## BeCdSSe (P3m1)
HSE06 results
conventional cell volume (Z = 1): 83.95 Å³
volume per atom: 20.99 Å³